| compound | symmetry | method | result |
|---|---|---|---|
| monoclinic Nb2Se6Ta | C2/m, no. 12 | r2SCAN+rVV10 | magnitude of the Nb spin magnetic moment with spin-orbit coupling 0.15 μ_B |
| rhombohedral NiO6OsSr2 | R-3, no. 148 | r2SCAN+U | magnitude of the Ni spin magnetic moment with spin-orbit coupling 1.74 μ_B; magnitude of the Os spin magnetic moment with spin-orbit coupling 0.88 μ_B; total spin mag. moment incl. SO coupling 3.91 μB per formula unit |